According to HSE12, Pd substituting for Ni in MgIrNiGa (space group F-43m) (1 in 8) has a near-Fermi-level density of states (DOS, window half-width ≈ 0.4 eV) of 0.292 states/eV per atom.